* BaAgBiS3 (P21/m): r2SCAN+rVV10 and r2SCAN electron Frohlich coupling 1.82, electron polaron binding 51 meV, electron polaron mass 0.72 m_e, hole Frohlich coupling 3.87, hole polaron binding 111 meV, mean longitudinal polar phonon 27 meV
* Sn2CoI6 (C2/m): HSE06 largest spin moment on one atom 2.673 μB
* Sn3TiO8 (Immm), vacancy-mediated O self-diffusion, ion charge: -2, path: the easiest: HSE06 on a learned potential's paths migration barrier 1.22 eV
* GdLiRb2I6 (Fm-3m): r2SCAN+rVV10 energy above hull 41 meV/atom, cohesive energy 3.21 eV/atom, density 4.39 g/cm³, formation energy with spin-orbit coupling -1.569 eV/atom
* MgBeSi2As4 (I-4): r2SCAN (remark: without LO-TO splitting) top optical phonon 476 cm-1
* NiLa4O8 (Cmmm): r2SCAN+U with spin–orbit coupling (remark: The undoped crystal's own electrons and holes change the coefficient by 10 μV/K or more up to 10¹⁹ per cm³ at 900 K, and the second set's often at heavier doping and lower temperature too. Those values hang on the gap, and on giving electrons and holes the same relaxation time. HSE06 gives these bands a gap of 2.18 eV) undoped Seebeck coefficient (a, 600 K) 187 μV/K, undoped Seebeck coefficient (a, 900 K) 230 μV/K, undoped Seebeck coefficient (b, 600 K) -599 μV/K, undoped Seebeck coefficient (b, 900 K) -419 μV/K, undoped Seebeck coefficient (c, 600 K) 518 μV/K, undoped Seebeck coefficient (c, 900 K) 361 μV/K
* TiV2Mn3 (P4/mmm): optB88-vdW (remark: doubtful: it includes the strain energy of another functional's geometry) energy of formation -0.26 eV/atom
* La4Br5Cl (C2/m): r2SCAN+rVV10 elastic constant (C11) 64.3 GPa, elastic constant (C12) 15.0 GPa, elastic constant (C13) 8.7 GPa, elastic constant (C22) 61.2 GPa, elastic constant (C23) 35.3 GPa, elastic constant (C33) 51.0 GPa
* Al2SeO6 (Pnnm): r2SCAN density 4.49 g/cm³, energy above competing phases 38 meV/atom, cohesive energy 5.05 eV/atom
* Na2MnZr2S6 (C2/m): r2SCAN Curie Weiss temperature -16 K
* Ag2SrSiSe2S2 (C2): r2SCAN mean Bader basin volume (Ag) 21.3 Å³, mean Bader basin volume (Sr) 20.1 Å³, mean Bader basin volume (Si) 6.8 Å³, mean Bader basin volume (Se) 31.4 Å³, mean Bader basin volume (S) 28.2 Å³
* Rh2TeO6 (P42/mnm): r2SCAN shifted to the HSE06 gap calculated onset above band gap 0.33 eV, onset of direct absorption at 10 per μm 2.95 eV, direct absorption at 589 nm 1.4 per μm, efficiency of an ideal solar cell 0.5 μm thick by direct absorption 18.5 %
* Ni2LiSi (Fm-3m), (110) slab, 5.8 Å thick layer: r2SCAN surface energy 1.44 J/m2
* CeNa8Si6O18 (R-3m): r2SCAN elastic constant (C11) 158 GPa, elastic constant (C12) 72.4 GPa, elastic constant (C13) 58.5 GPa, elastic constant (C33) 148 GPa, elastic constant (C44) 39.1 GPa, elastic constant (C14) 1.6 GPa
* ordered MgGe0.5Si0.5N2 (Pmn21): r2SCAN (remark: without LO-TO splitting) top optical phonon 875 cm-1
* Ag (111) on a CaCO3 (10-11) substrate: r2SCAN+rVV10 shortest distance across 2.50 Å, interface dipole 0.83 eV
* SnInBiGeTe6 (R3), temperature: 900, bands: hse06, carriers: electrons, doping: 19: perturbation theory (r2SCAN) electronic permittivity, as AMSET was given it 13.7
* Al2NiCo2Ru (P3m1): PBEsol elastic constant C44 83.35 GPa, Poisson's ratio (Hill average) 0.300, longitudinal speed of sound in a polycrystal 6.537 km/s, transverse speed of sound in a polycrystal 3.491 km/s, elastic Debye temperature 512.0 K
* CoNiP2O7 (C2): r2SCAN+U nearest neighbours (P–O) 1.52 Å, nearest neighbours (Ni–O) 2.05 Å, nearest neighbours (Co–O) 2.06 Å
* CuZn7 (Fm-3m): r2SCAN energy of formation 0.01 eV/atom
* ScAs3O9 (Cc), absolute temperature 600 K: r2SCAN frequency below which heat is carried in 100 nm grains (50%) 41 cm-1, frequency below which heat is carried in 100 nm grains (90%) 256 cm-1
* Au2La2Sr (P4/mbm): r2SCAN width of hyperbolic range 0.00 eV, mean interband ε2 from 800 to 2500 nm 39
* InAuMnTe3 (Cmcm): r2SCAN+rVV10 electrons per atom (filled shells, Mn 3d) 5.4, band centre from the Fermi level (filled shells, Mn 3d) -3.55 eV, electrons per atom (filled shells, Au 5d) 9.6, band centre from the Fermi level (filled shells, Au 5d) -4.68 eV, electrons per atom (filled shells, In 5s) 1.5, band centre from the Fermi level (filled shells, In 5s) -4.81 eV
* non-crystalline Al0.56Ca0.23La0.21Ox: r2SCAN+rVV10 (remark: a learned potential made the glass) density 3.843 g/cm³, Young's modulus 91.296 GPa, mean coordination of the cations 5.068, mean bond length 2.139 Å, formation energy -3.369 eV/atom